At the r2SCAN meta-GGA level, SrIrIn2Ga2 [No. 51] shows an energy above the hull (EAH) of 8 meV per atom, an atomization energy per atom of 3.78 eV per atom, a density of states at the Fermi energy of 0.23 per eV per atom, an unrenormalised electronic heat capacity coefficient of 3.24 mJ/(mol K²), a density of 8.29 g cm⁻³ and a formation energy with SOC of -0.548 eV per atom.
According to r2SCAN+rVV10, hafnium zirconium titanium oxide glass (Hf0.53Zr0.34Ti0.13O2) (remark: a learned potential made the glass) has a vibrational entropy at 300 K of 2.33 k_B per atom and a zero-point energy of 68.8 meV per atom.
According to r2SCAN meta-GGA, Sc4InN3 [P63/mmc] has a phonon entropy S_ph(50 K) of 8.8 J/(mol K), a phonon entropy S_ph(100 K) of 34.4 J/(mol K), a phonon entropy S_ph(200 K) of 100.0 J/(mol K), a phonon entropy S_ph(298 K) of 158.4 J/(mol K), a phonon entropy S_ph(600 K) of 281.6 J/(mol K) and a phonon entropy S_ph(1000 K) of 380.0 J/(mol K).
At the r2SCAN meta-GGA level, Fe-P-Cr glass (21 at.% P and 9 at.% Cr, balance Fe) (remark: a learned potential made the glass) shows a vibrational entropy at 300 K of 3.45 k_B per atom and a zero-point energy of 39.4 meV per atom.
According to r2SCAN+rVV10, SrC18 [No. 189] has an energy above the hull (EAH) of 5 meV per atom, an atomization energy per atom of 7.44 eV per atom, a density of states at the Fermi energy of 0.12 per eV per atom, an unrenormalised electronic heat capacity coefficient of 5.5 mJ/(mol K²) and a density of 2.74 g cm⁻³.
At the PBEsol+DMFT level, the (100) surface plane of V2GeO6 [No. 12] (film thickness 6.9 Å) shows an electronic specific heat coefficient C_el/T of 74.529 mJ/(mol K²).
At the PBEsol+DMFT level, NbCo2 [No. 194] shows an electronic specific heat coefficient C_el/T of 17.385 mJ/(mol K²). Experimentally, NbCo2 (MgCu2 type, Fd-3m) has a Sommerfeld coefficient of 18.9 mJ/(mol K²).
According to r2SCAN meta-GGA, Sr2RhSi [No. 38] has an energy above the hull (EAH) of 83 meV per atom, an atomization energy per atom of 3.98 eV per atom, a density of states at the Fermi energy of 0.46 per eV per atom, an unrenormalised electronic heat capacity coefficient of 4.32 mJ/(mol K²) and a density of 4.56 g cm⁻³.
According to PBEsol+DMFT, Ta3VW4 [No. 123] has an electronic specific heat coefficient C_el/T of 15.144 mJ/(mol K²).
According to r2SCAN meta-GGA, Mg2MnAu8 [No. 12] has an energy above the hull (EAH) of 31 meV per atom, an atomization energy per atom of 3.44 eV per atom, a density of states at the Fermi energy of 0.26 per eV per atom, an unrenormalised electronic heat capacity coefficient of 6.8 mJ/(mol K²), a density of 14.72 g cm⁻³ and a formation energy with SOC of -0.355 eV per atom.
At the PBEsol+DMFT level, Ga2V2O7 [C2/m] shows an electronic specific heat coefficient C_el/T of 43.15 mJ/(mol K²).
At the PBEsol+DMFT level, Sc2MnAlC [No. 12] shows an electronic specific heat coefficient C_el/T of 6.215 mJ/(mol K²).
At the PBEsol+DMFT level, the (110) surface plane of Mo3Cr [No. 123] (film thickness 4.3 Å) shows an electronic specific heat coefficient C_el/T of 12.364 mJ/(mol K²).
According to r2SCAN meta-GGA, AgTi3S6 [No. 163] has an energy above the hull (EAH) of 1 meV per atom, an atomization energy per atom of 4.82 eV per atom, a density of states at the Fermi energy of 0.41 per eV per atom, an unrenormalised electronic heat capacity coefficient of 9.7 mJ/(mol K²) and a density of 3.76 g cm⁻³.
At the r2SCAN meta-GGA level, LiPr2(CN2)2F3 [No. 15] shows a phonon entropy S_ph(50 K) of 14 J/(mol K), a phonon entropy S_ph(100 K) of 59 J/(mol K), a phonon entropy S_ph(200 K) of 160 J/(mol K), a phonon entropy S_ph(298 K) of 241 J/(mol K), a phonon entropy S_ph(600 K) of 412 J/(mol K) and a phonon entropy S_ph(1000 K) of 551 J/(mol K).
According to PBEsol+DMFT, Hg3Ni4Si [P4/mmm] (at 9 GPa) has an electronic specific heat coefficient C_el/T of 9.920 mJ/(mol K²).
At the r2SCAN+rVV10 level, SiAlLaBON glass (22.1 at.% Si, 10.6 at.% Al, 5.7 at.% La, 2.5 at.% B, 32.5 at.% O and 26.6 at.% N) (remark: a learned potential made the glass) shows a vibrational entropy at 300 K of 1.65 k_B per atom and a zero-point energy of 98.8 meV per atom.
According to r2SCAN meta-GGA, Y2MgCu3Ga4 [P-4m2] has an energy above the hull (EAH) of 49 meV per atom, an atomization energy per atom of 3.76 eV per atom, a density of states at the Fermi energy of 0.45 per eV per atom, an unrenormalised electronic heat capacity coefficient of 10.6 mJ/(mol K²) and a density of 6.30 g cm⁻³.
At the PET-OMat, harmonic, on a structure that the potential relaxed and DFT didn't level, CuAuCrO5 [Cmme] shows a first phononic band gap edge ratio from a machine-learned interatomic potential (upper/lower, 1 when there is no gap) of 1.03, a MLIP zero-point energy E_ZPE of 67.3 meV per atom and a harmonic lattice entropy at 298 K from ML force field phonons of 169.6 J/(mol K).
According to r2SCAN meta-GGA, Fe2NbSi [Fm-3m] has an energy above the hull (EAH) of 161 meV per atom, an atomization energy per atom of 5.37 eV per atom, a density of states at the Fermi energy of 0.30 per eV per atom, an unrenormalised electronic heat capacity coefficient of 2.80 mJ/(mol K²) and a density of 7.71 g cm⁻³.
According to r2SCAN meta-GGA, LaPtAuGa2 [No. 129] has an energy above the hull (EAH) of 39 meV per atom, an atomization energy per atom of 4.64 eV per atom, a density of states at the Fermi energy of 0.49 per eV per atom, an unrenormalised electronic heat capacity coefficient of 5.80 mJ/(mol K²), a density of 11.03 g cm⁻³ and a formation energy with SOC of -0.904 eV per atom.
At the r2SCAN+rVV10 level, Ba2IrZnN [P4/mmm] shows an energy above the hull (EAH) of 47 meV per atom, an atomization energy per atom of 4.21 eV per atom, a density of states at the Fermi energy of 0.44 per eV per atom, an unrenormalised electronic heat capacity coefficient of 5.20 mJ/(mol K²), a density of 7.28 g cm⁻³ and a formation energy with SOC of -0.494 eV per atom.
At the PBEsol+DMFT level, Zr5Fe4Co [P4/mmm] shows an electronic specific heat coefficient C_el/T of 35.21 mJ/(mol K²).
According to PBEsol+DMFT, Ta3W2Mo2 [Fmmm] has an electronic specific heat coefficient C_el/T of 9.786 mJ/(mol K²).
At the r2SCAN, harmonic, at constant volume level, Cs2Ca5ClF11 [No. 65] shows a constant-volume heat capacity at 298 K (r2SCAN, harmonic approximation) of 426 J/(mol K).
According to r2SCAN meta-GGA, RbSbO2 [C2/c] has a lowest zone-center optical phonon frequency (negative if imaginary) of 58.93 cm^-1, an orientation-averaged linear thermal expansion coefficient α_L(300 K) of 29.25 ×10⁻⁶ K⁻¹, a heat-capacity-weighted average of the mode Grüneisen parameters at 300 K of 1.117, a Cp (300 K) of 87.04 J/(mol K) and a S(298.15 K) of 123.28 J/(mol K).
At the harmonic phonons (r2SCAN+U, with PBEsol+U's Born charges) level, Cu5O2(AsO4)2 [No. 2] (element: Cu) shows a ratio of upper to lower edge of the lowest phonon band gap (r2SCAN+U, 1 if no gap) of 1.03, an E_ZPE (r²SCAN+U) of 68.6 meV per atom, a vibrational entropy at 298 K (r2SCAN+U) of 350 J/(mol K), a C_V at 298 K (harmonic, r²SCAN+U) of 318 J/(mol K), a centroid of the Cu partial vibrational DOS (r2SCAN+U) of 195 cm^-1 and a Cu mean force constant ⟨F⟩ from r2SCAN+U of 202 N/m.
At the PBEsol+DMFT level, Co3Ni2 [No. 166] shows an electronic specific heat coefficient C_el/T of 69.70 mJ/(mol K²).
At the r2SCAN+rVV10, harmonic level, olivine-type Mg2GeS4 shows a max. phonon freq. (r2SCAN) of 456 cm^-1, a vibrational entropy S_vib at 298 K (r2SCAN) of 179.9 J/(mol K), a phonon ω_min (r2SCAN, negative if imaginary, else 0) of 0 cm^-1, a one-dimensional root-mean-square displacement of germanium at 0 K from r2SCAN of 0.0405 Å, an average vibrational frequency of Ge (r2SCAN) of 215 cm^-1 and a Ge-sublattice mean force constant at the r2SCAN level of 277 N/m.
According to r2SCAN meta-GGA, La2YCu9 [No. 166] has an energy above the hull (EAH) of 67 meV per atom, an atomization energy per atom of 4.05 eV per atom, a density of states at the Fermi energy of 0.60 per eV per atom, an unrenormalised electronic heat capacity coefficient of 17.0 mJ/(mol K²) and a density of 7.95 g cm⁻³.
According to r2SCAN meta-GGA, CuSn alloyed with In at 5 of 10 Sn positions has a ΔV/V on formation from the elements of -3.66 %, a heat of formation (ΔH_form) of -0.0353 eV/atom and an energy above competing phases of 0.0041 eV/atom.
According to PBEsol+DMFT, Mo3Rh2Co [No. 187] (under 4 GPa pressure) has an electronic specific heat coefficient C_el/T of 20.862 mJ/(mol K²).